Calculated properties

r²SCAN+rVV10 run on monoclinic Li3Pb2PaSe6 [No. 12] finished: electrons per atom (filled shells, Pb 6s) = 1.9, band centre from the valence band top (filled shells, Pb 6s) = -6.85 eV, electrons per atom (filled shells, Pb 6p) = 1.6, electrons per atom (filled shells, Pa 6d) = 2.8, electrons per atom (filled shells, Pa 5f) = 1.7, band centre from the valence band top (filled shells, Pa 5f) = -1.35 eV
r²SCAN+rVV10 run on monoclinic HgPdS2 [No. 15] finished: electrons per atom (filled shells, Hg 5d) = 9.9, band centre from the valence band top (filled shells, Hg 5d) = -6.57 eV, electrons per atom (filled shells, Pd 4d) = 8.9, band centre from the valence band top (filled shells, Pd 4d) = -2.17 eV, electrons per atom (filled shells, S 3p) = 4.6, band centre from the valence band top (filled shells, S 3p) = -2.70 eV
r2SCAN meta-GGA run on tetragonal BaRuAuP [No. 129] finished: electrons per atom (filled shells, P 3p) = 3.8, band centre from the Fermi level (filled shells, P 3p) = -4.32 eV
r2SCAN meta-GGA run on rhombohedral LaPdAgIn [No. 160] finished: electrons per atom (filled shells, Ag 4d) = 9.7, band centre from the Fermi level (filled shells, Ag 4d) = -5.07 eV, electrons per atom (filled shells, In 5s) = 1.2, band centre from the Fermi level (filled shells, In 5s) = -5.81 eV, electrons per atom (filled shells, In 5p) = 2.3, band centre from the Fermi level (filled shells, In 5p) = -2.09 eV
r2SCAN meta-GGA run on tetragonal Zr5TiIn4 [No. 123] finished: electrons per atom (filled shells, Zr 4d) = 3.1, band centre from the Fermi level (filled shells, Zr 4d) = -1.50 eV, electrons per atom (filled shells, Ti 3d) = 2.7, band centre from the Fermi level (filled shells, Ti 3d) = -1.15 eV, electrons per atom (filled shells, In 5s) = 1.1, band centre from the Fermi level (filled shells, In 5s) = -6.15 eV
r²SCAN+U run on monoclinic Na2MnO2 [No. 15] finished: electrons per atom (filled shells, Mn 3d) = 5.2, band centre from the valence band top (filled shells, Mn 3d) = -2.22 eV, electrons per atom (filled shells, O 2p) = 5.3, band centre from the valence band top (filled shells, O 2p) = -2.57 eV
r2SCAN meta-GGA run on orthorhombic TlSn2SbO8 [No. 65] finished: electrons per atom (filled shells, Tl 6s) = 0.7, band centre from the valence band top (filled shells, Tl 6s) = -5.67 eV, electrons per atom (filled shells, Tl 6p) = 0.7, band centre from the valence band top (filled shells, Tl 6p) = -3.15 eV, electrons per atom (filled shells, Sn 5s) = 0.6, band centre from the valence band top (filled shells, Sn 5s) = -6.64 eV
r²SCAN+rVV10 run on triclinic C16H14CuIN2S3 [No. 2] finished: electrons per atom (filled shells, C 2p) = 2.7, band centre from the valence band top (filled shells, C 2p) = -6.22 eV, electrons per atom (filled shells, S 3p) = 3.8, band centre from the valence band top (filled shells, S 3p) = -4.23 eV, electrons per atom (filled shells, I 5p) = 5.6, band centre from the valence band top (filled shells, I 5p) = -2.20 eV
r²SCAN+rVV10 run on rhombohedral Na2TlScI6 [No. 146] finished: electrons per atom (filled shells, Tl 6s) = 2.0, band centre from the valence band top (filled shells, Tl 6s) = -3.91 eV, electrons per atom (filled shells, Tl 6p) = 1.0, electrons per atom (filled shells, Sc 3d) = 1.6, electrons per atom (filled shells, I 5p) = 5.4, band centre from the valence band top (filled shells, I 5p) = -1.54 eV
r²SCAN+U run on CuIr2O6 [P42/mnm] finished: electrons per atom (filled shells, Cu 3d) = 9.1, band centre from the Fermi level (filled shells, Cu 3d) = -4.21 eV, electrons per atom (filled shells, Ir 5d) = 6.4, band centre from the Fermi level (filled shells, Ir 5d) = -4.26 eV, electrons per atom (filled shells, O 2p) = 4.9, band centre from the Fermi level (filled shells, O 2p) = -4.68 eV
r2SCAN meta-GGA run on trigonal YZr3Zn8 [No. 156] finished: electrons per atom (filled shells, Y 4d) = 2.8, band centre from the Fermi level (filled shells, Y 4d) = -1.78 eV, electrons per atom (filled shells, Zr 4d) = 3.5, band centre from the Fermi level (filled shells, Zr 4d) = -1.48 eV, electrons per atom (filled shells, Zn 3d) = 9.9, band centre from the Fermi level (filled shells, Zn 3d) = -7.29 eV
r2SCAN meta-GGA run on HfTi2TaN4 [P2/m] finished: electrons per atom (filled shells, Hf 5d) = 2.4, band centre from the Fermi level (filled shells, Hf 5d) = -5.14 eV, electrons per atom (filled shells, Ti 3d) = 2.5, band centre from the Fermi level (filled shells, Ti 3d) = -3.82 eV, electrons per atom (filled shells, Ta 5d) = 3.3, band centre from the Fermi level (filled shells, Ta 5d) = -4.72 eV
r2SCAN meta-GGA run on hexagonal Nb2RuZn3 [No. 194] finished: electrons per atom (filled shells, Nb 4d) = 4.5, band centre from the Fermi level (filled shells, Nb 4d) = -1.87 eV, electrons per atom (filled shells, Ru 4d) = 7.6, band centre from the Fermi level (filled shells, Ru 4d) = -2.38 eV, electrons per atom (filled shells, Zn 3d) = 9.9, band centre from the Fermi level (filled shells, Zn 3d) = -7.32 eV
r2SCAN meta-GGA run on orthorhombic MgZn2Ga [No. 63] finished: electrons per atom (filled shells, Zn 3d) = 10, band centre from the Fermi level (filled shells, Zn 3d) = -7.74 eV, electrons per atom (filled shells, Ga 4s) = 1.6, band centre from the Fermi level (filled shells, Ga 4s) = -6.87 eV, electrons per atom (filled shells, Ga 4p) = 3.7, band centre from the Fermi level (filled shells, Ga 4p) = -3.25 eV
r²SCAN+rVV10 run on orthorhombic NaGaBr4 [No. 62] finished: electrons per atom (filled shells, Ga 4s) = 0.9, band centre from the valence band top (filled shells, Ga 4s) = -6.85 eV, electrons per atom (filled shells, Ga 4p) = 1.6, electrons per atom (filled shells, Br 4p) = 5.4, band centre from the valence band top (filled shells, Br 4p) = -1.28 eV
r²SCAN+U run on triclinic Fe3O2F4 [No. 1] finished: electrons per atom (filled shells, Fe 3d) = 5.8, band centre from the valence band top (filled shells, Fe 3d) = -5.81 eV, electrons per atom (filled shells, O 2p) = 5.2, band centre from the valence band top (filled shells, O 2p) = -3.54 eV, electrons per atom (filled shells, F 2p) = 5.7, band centre from the valence band top (filled shells, F 2p) = -5.95 eV
r2SCAN meta-GGA run on hexagonal Y3Mg3Rh2Au [No. 189] finished: electrons per atom (filled shells, Y 4d) = 2.2, band centre from the Fermi level (filled shells, Y 4d) = -2.11 eV, electrons per atom (filled shells, Rh 4d) = 8.6, band centre from the Fermi level (filled shells, Rh 4d) = -2.32 eV, electrons per atom (filled shells, Au 5d) = 9.7, band centre from the Fermi level (filled shells, Au 5d) = -5.46 eV
r²SCAN+rVV10 run on monoclinic K3Sm2ErS6 [No. 12] finished: electrons per atom (filled shells, K 3p) = 6.0, band centre from the valence band top (filled shells, K 3p) = -12.68 eV, electrons per atom (filled shells, Sm 5d) = 1.8, electrons per atom (filled shells, Er 5d) = 1.8, electrons per atom (filled shells, S 3p) = 4.9, band centre from the valence band top (filled shells, S 3p) = -1.39 eV
r2SCAN meta-GGA run on CeNiRuGe2 [P4/nmm] finished: electrons per atom (filled shells, Ce 5d) = 2.3, band centre from the Fermi level (filled shells, Ce 5d) = -2.78 eV, electrons per atom (filled shells, Ce 4f) = 1.1, band centre from the Fermi level (filled shells, Ce 4f) = -0.54 eV, electrons per atom (filled shells, Ni 3d) = 8.9, band centre from the Fermi level (filled shells, Ni 3d) = -2.11 eV
r2SCAN meta-GGA run on LaPd2Ga [Pnma] finished: electrons per atom (filled shells, Ga 4s) = 1.2, band centre from the Fermi level (filled shells, Ga 4s) = -6.71 eV, electrons per atom (filled shells, Ga 4p) = 2.2, band centre from the Fermi level (filled shells, Ga 4p) = -2.64 eV
r2SCAN meta-GGA run on orthorhombic CoIrGe [No. 62] finished: electrons per atom (filled shells, Ge 4p) = 2.9, band centre from the Fermi level (filled shells, Ge 4p) = -5.06 eV
r2SCAN meta-GGA run on monoclinic LaNi8Si3 [No. 15] finished: electrons per atom (filled shells, La 5d) = 2.5, band centre from the Fermi level (filled shells, La 5d) = -3.14 eV, electrons per atom (filled shells, La 4f) = 0.2, band centre from the Fermi level (filled shells, La 4f) = -2.10 eV, electrons per atom (filled shells, Ni 3d) = 8.9, band centre from the Fermi level (filled shells, Ni 3d) = -2.11 eV
r2SCAN meta-GGA run on orthorhombic FeGeOS [No. 29] finished: electrons per atom (filled shells, Fe 3d) = 6.3, band centre from the valence band top (filled shells, Fe 3d) = -3.14 eV, electrons per atom (filled shells, Ge 4s) = 1.6, band centre from the valence band top (filled shells, Ge 4s) = -6.29 eV, electrons per atom (filled shells, Ge 4p) = 1.4, band centre from the valence band top (filled shells, Ge 4p) = -4.19 eV
r²SCAN+rVV10 run on trigonal Ta3Te4S2 [No. 156] finished: electrons per atom (filled shells, S 3p) = 4.5, band centre from the Fermi level (filled shells, S 3p) = -3.49 eV
r2SCAN meta-GGA run on monoclinic KCeVO5 [No. 15] finished: electrons per atom (filled shells, V 3d) = 2.9, band centre from the valence band top (filled shells, V 3d) = -3.07 eV, electrons per atom (filled shells, O 2p) = 4.7, band centre from the valence band top (filled shells, O 2p) = -1.89 eV
r2SCAN meta-GGA run on monoclinic CaYb(CN2)Cl2 [No. 8] finished: electrons per atom (filled shells, Yb 5d) = 0.9, band centre from the valence band top (filled shells, Yb 5d) = -6.91 eV, electrons per atom (filled shells, Yb 4f) = 13.9, band centre from the valence band top (filled shells, Yb 4f) = -0.08 eV, electrons per atom (filled shells, C 2p) = 1.9, band centre from the valence band top (filled shells, C 2p) = -8.36 eV
r2SCAN meta-GGA run on orthorhombic BaP10 [No. 36] finished: electrons per atom (filled shells, Ba 5p) = 6.0, band centre from the valence band top (filled shells, Ba 5p) = -13.11 eV, electrons per atom (filled shells, P 3p) = 3.4, band centre from the valence band top (filled shells, P 3p) = -3.68 eV
r2SCAN meta-GGA run on Ba3Lu4O9 [R32] finished: electrons per atom (filled shells, Ba 5p) = 5.9, band centre from the valence band top (filled shells, Ba 5p) = -11.29 eV, electrons per atom (filled shells, Lu 5d) = 1.3, band centre from the valence band top (filled shells, Lu 5d) = -2.36 eV, electrons per atom (filled shells, Lu 4f) = 14, band centre from the valence band top (filled shells, Lu 4f) = -1.57 eV
r²SCAN+U+rVV10 run on cubic Li4MnBr6F [No. 216] finished: electrons per atom (filled shells, Mn 3d) = 5.2, band centre from the Fermi level (filled shells, Mn 3d) = -3.97 eV, electrons per atom (filled shells, Br 4p) = 5.6, band centre from the Fermi level (filled shells, Br 4p) = -1.96 eV, electrons per atom (filled shells, F 2p) = 5.9, band centre from the Fermi level (filled shells, F 2p) = -5.03 eV
r2SCAN meta-GGA run on InAl2SnS6 [C2/c] finished: electrons per atom (filled shells, In 5s) = 0.9, band centre from the Fermi level (filled shells, In 5s) = -7.30 eV, electrons per atom (filled shells, In 5p) = 1.5, electrons per atom (filled shells, Al 3p) = 1.6, electrons per atom (filled shells, Sn 5s) = 1.5, band centre from the Fermi level (filled shells, Sn 5s) = -6.67 eV
r2SCAN meta-GGA run on hexagonal YInAl [No. 187] finished: electrons per atom (filled shells, Al 3p) = 2.2, band centre from the Fermi level (filled shells, Al 3p) = -2.99 eV
r2SCAN meta-GGA run on SrNb2F11 [Ibam] finished: electrons per atom (filled shells, Nb 4d) = 2.3, band centre from the Fermi level (filled shells, Nb 4d) = -7.44 eV, electrons per atom (filled shells, F 2p) = 5.5, band centre from the Fermi level (filled shells, F 2p) = -6.69 eV